Simulation summary

We ran WC on MgHg2ZnTe4 (P-4m2) and found that its volume of the conventional unit cell is 259.5 Å³ and its number of formula units Z is 1.
We ran r²SCAN on Ta8Fe16Zn3Ge5 (P4/mmm) and found that its volume of the unit cell is 421.1 Å³ and its number of formula units Z is 1.
When CuCdAlSe3 (Cm) is calculated with SevenNet-l3i5 (machine-learned potential), the unit cell volume (Z = 2) is 295.0 Å³ and the volume per atom is 24.58 Å³.
We ran vdW-DF3-opt1 on KCs4CuO2Se (P4/mmm) and found that its volume of the unit cell is 295.4 Å³ and its number of formula units Z is 1.